Ga9Sr2Li8 [R3]; r2SCAN meta-GGA; cell volume V (hexagonal axes, 57 atoms): 1040 Å³
Cu3NiPt2 [I41/amd]; r2SCAN meta-GGA; cell volume V (24 atoms): 304.3 Å³